Formula	Symmetry	Theory	Result
HfSnS4	C2/m	r2SCAN+D3(BJ)	volume of the unit cell 273.7 Å³; number of atoms in the cell 12; volume per atom 22.81 Å³
SrSi2-type barium silicide	-	DFT-PBEsol	volume of the unit cell (Z = 4) 295.6 Å³